Zn2Si2As3P in C2, point defect V_P, in the growth environment that most promotes this defect / r2SCAN with HSE06 band edges (remark: further charges may be stable) / formation energy with Fermi level in mid gap 2.29 eV
Na2Ga2GeO6 in C2/m, N on O's site, site 4i at 0.25 0 0.31, in the growth that favours it most / r2SCAN with HSE06 band edges / formation energy with Fermi level in mid gap 3.00 eV
TlSbP2Se6 in P21, S on Se's site, site 2a at 0.34 0.41 0.99, in the growth that favours it most / r2SCAN+rVV10 with HSE06 band edges (remark: further charges may be stable) / formation energy with Fermi level in mid gap -0.04 eV
PNF2 in Cmc21, N vacancy, in the growth that favours it most / r2SCAN+rVV10 with HSE06 band edges / formation energy with Fermi level in mid gap 2.20 eV
P2N6H10S in P2_1/c, point defect Br_S, assuming phase equilibrium with the bulk decomposition products / r2SCAN+rVV10 with HSE06 band edges / formation energy with Fermi level in mid gap 1.86 eV
Rb2K2OI2 in I4/mmm, point defect V_I, in the growth environment that most promotes this defect / r2SCAN+rVV10 with HSE06 band edges / formation energy with Fermi level in mid gap 0.37 eV
MoSeS in P-3m1, S on Mo's site, in the growth that favours it most / r2SCAN+rVV10 with HSE06 band edges (remark: further charges may be stable) / formation energy with Fermi level in mid gap 3.78 eV
Y4Ti3GeO14 in R-3m, point defect F_O, 18h site at (0.14, 0.86, 0.69), under the most favorable growth conditions for the defect / r2SCAN with HSE06 band edges (remark: further charges may be stable) / formation energy with Fermi level in mid gap -0.48 eV
BaMg(CO3)2 in R-3c, point defect Li_Mg, in the growth environment that most promotes this defect / r2SCAN with HSE06 band edges (remark: further charges may be stable) / formation energy with Fermi level in mid gap -0.70 eV
BiGaIr2S6 in P21/m, S vacancy, site 2e at 0.05 0.25 0.8, in the growth that favours it most / r2SCAN with HSE06 band edges (remark: further charges may be stable) / formation energy with Fermi level in mid gap 1.11 eV
chalcopyrite MgSnAs2 in I-42d, point defect Sb_Sn, in the growth environment that most promotes this defect / r2SCAN+rVV10 with HSE06 band edges / formation energy with Fermi level in mid gap 0.66 eV
Hf3ZrS8 in R-3m, N on S's site, site 18h at 0.17 0.83 0.09, in the growth that favours it most / r2SCAN+rVV10 with HSE06 band edges / formation energy with Fermi level in mid gap 1.19 eV